Calculated properties

- Cu2Ni3Ir in P-3m1, trigonal: r2SCAN+rVV10 cell volume V 137.4 Å³, number of atoms in the cell 12
- Pd3PtGe4 in Pm: PET-MAD-S 1.6 (machine-learned potential) cell volume V (8 atoms) 130.1 Å³
- alpha-MoTe2: rev-vdW-DF2 cell volume V 152.1 Å³, number of formula units Z 2, volume per atom 25.35 Å³
- VPd in Pnma: MEAM (force field) cell volume V 229.4 Å³, number of atoms in the cell 16, volume per atom 14.34 Å³
- GeAs2STe3 in Imm2: SevenNet-0 (machine-learned potential) (remark: doubtful: it relaxed to a cell whose proportions differ from the given one's by over 8%) cell volume V 382.7 Å³, number of atoms in the cell 14
- NiTe2 in Pa-3, cubic: r²SCAN cell volume V (12 atoms) 270.7 Å³
- SnBaF6 in F-43m, cubic: r²SCAN cell volume V 569.0 Å³, number of atoms in the cell 32
- Ag2In4BiSbSe4 in C222: PBE0 cell volume V 741.9 Å³, number of atoms in the cell 24
- Cs2As2H5 in Cc, monoclinic: r²SCAN cell volume V (36 atoms) 818.3 Å³
- cubic perovskite SnCaO3: PET-OMat-S (machine-learned potential) cell volume V 67.27 Å³, number of formula units Z 1
- RuMg5 in C2/m, monoclinic: r²SCAN cell volume V 232.3 Å³, number of formula units Z 2, volume per atom 19.36 Å³
- NiO2 in P63/mmc, hexagonal: vdW-DF2 cell volume V 68.86 Å³, number of atoms in the cell 6, volume per atom 11.48 Å³